Simulation summary

- Tl$_{2}$B$_{2}$Se$_{7}$ (space group No. 15): DFT-HSE06 calculated band gap 2.04 eV
- TlH2PO4 (space group P21/c), (10-2) surface, ending in half a plane of Tl2H over O: DFT-r2SCAN out-of-plane displacement of outer hydrogen atoms (positive away from the slab centre) -0.37 Å